Calculated properties

monoclinic CoNb$_{2}$O$_{9}$Sr$_{3}$ in C2/m, #12, (201) face, outermost layer Sr$_{2}$O$_{2}$ (out of Sr$_{3}$O$_{3}$), subsurface CoNb$_{2}$O$_{6}$ and, on the other side, outermost layer SrO (out of Sr$_{3}$O$_{3}$), subsurface CoNb$_{2}$O$_{6}$ by r2SCAN+U → averaged surface energy E$_{surf}$ 1.08 J m-2, half the trace of the mean surface stress tensor (tensile positive) 1.0 N/m
VNi3Ir in Cm by DFT (r2SCAN) → compression modulus 247 GPa